Simulation summary

compound, space group, system, method, remark, E_surf [J m-2]
ScCo3Si2, P6/mmm, "(30-31) surface, no spin", r2SCAN meta-GGA, -, 2.41
Ta5GaSn2, I4/mcm, (210) surface, r2SCAN meta-GGA, -, 2.10
YFeB2, Pnma, (101) surface, r2SCAN meta-GGA, -, 1.62
Zr2FeIn, P4/mmm, "(110) surface, d_slab = 6.7 Å", HSE06 hybrid DFT, doubtful: it includes the strain energy of another functional's geometry, 1.50
Mg2NiRh5B2, P4/mbm, (311) surface, r2SCAN meta-GGA, -, 2.13
RuCuGa2, P4/mmm, "(110) surface, d_slab = 4.4 Å", WC, doubtful: it includes the strain energy of another functional's geometry, 1.51
ordered Mg0.5Cd0.5Se, Pna21, (320) surface, r2SCAN meta-GGA, -, 0.42
Y4As3, R-3m, (0001) surface, r2SCAN meta-GGA, -, 0.96
olivine-type Ca2GeS4, -, (010) surface, r2SCAN meta-GGA, -, 0.65
K6ZnBi5, Pmmn, "(001) surface, 2 Bi termination above K", r2SCAN+rVV10, -, 0.31
Rh2AlGe2, P-3m1, (0001) surface, r2SCAN meta-GGA, -, 0.99
Mg7SiN6, Ibam, (121) surface, r2SCAN meta-GGA, -, 1.64